* Ti3AsSe3 (space group P63/m): DFT-r2SCAN unit cell volume (Z = 2) 305.4 Å³, volume per atom 21.81 Å³
* LuNbO4 (space group P2/c): SevenNet-l3i5 (machine-learned potential) volume of the unit cell 144.1 Å³, number of formula units Z 2
* GdAu3Al7 (space group R-3c): PBE+U unit cell volume (hexagonal axes, Z = 6) 1206 Å³, volume per atom 18.28 Å³
* Nb2Cr3C2 (space group C2/m, monoclinic): OFR2 unit cell volume (14 atoms) 152.2 Å³
* HgPbSeTe (space group R3m, rhombohedral): DFT-r2SCAN cell volume (hexagonal axes, 12 atoms) 447.8 Å³
* ZrSn3Te8 (space group R-3m, rhombohedral): rVV10 unit cell volume (hexagonal axes, Z = 3) 1201 Å³
* ordered CsKS0.5Se0.5 (space group R3m, rhombohedral): DFT-PBEsol cell volume V (hexagonal axes, 18 atoms) 731.5 Å³
* Ca3Al2O6 (space group R-3, rhombohedral): DFT-r2SCAN volume of the conventional unit cell (hexagonal axes, 99 atoms) 1358 Å³
* Nb2VAu2 (space group I4/mmm, tetragonal): DFT-r2SCAN volume of the conventional unit cell (Z = 2) 167.9 Å³
* Zn6SeTe5 (space group Cm, monoclinic): PET-MAD-S 1.6 (machine-learned potential) cell volume V 659.6 Å³, number of formula units Z 2
* Na2Sm3O(BO3)3 (space group P1, triclinic): DFT-r2SCAN unit cell volume (Z = 1) 233.5 Å³
* TlAgPdBr6 (space group R3, rhombohedral): r2SCAN+rVV10 unit cell volume (hexagonal axes, 27 atoms) 737.6 Å³
* Ga3PAs2 (space group Imm2, orthorhombic): DFT-PBE unit cell volume 276.5 Å³, number of formula units Z 2, volume per atom 23.05 Å³
* SrCaPb2TeS3 (space group Pm, monoclinic): PET-OMat-S (machine-learned potential) unit cell volume 233.0 Å³, number of formula units Z 1
* W2S3Se (space group P3m1, trigonal): PBE+D3(BJ) conventional cell volume 107.7 Å³, number of formula units Z 1
* HgZnSSe (space group R3m): DFT-PBEsol cell volume V (hexagonal axes) 286.5 Å³, number of formula units Z 3
* beta-HgS: DFT-PBEsol cell volume (Z = 4) 203.8 Å³
* Hg2ZnTe3 (space group Imm2, orthorhombic): DFT-r2SCAN conventional cell volume 395.8 Å³, number of atoms in the cell 12
* LiGe (space group Immm, orthorhombic): DFT-PBEsol conventional cell volume 150.2 Å³, number of atoms in the cell 8
* ordered Ga0.25Al0.75P0.25Sb0.75 (space group R3m, rhombohedral): DFT-PBEsol volume of the unit cell (hexagonal axes) 647.9 Å³, number of atoms in the cell 24, volume per atom 26.99 Å³
* Na4NiRuO6 (space group C2, monoclinic): r2SCAN+U volume of the unit cell 259.4 Å³, number of formula units Z 2
* Er3TlB (space group Pm-3m, cubic): DFT-r2SCAN unit-cell volume (Z = 1) 121.9 Å³
* Ta2Nb4C3 (space group Cm): DFT (LDA) unit cell volume 243.2 Å³, number of formula units Z 2, volume per atom 13.51 Å³
* FeSc2TaS6 (space group R3): r2SCAN+rVV10 volume of the unit cell (hexagonal axes, 30 atoms) 579.3 Å³, volume per atom 19.31 Å³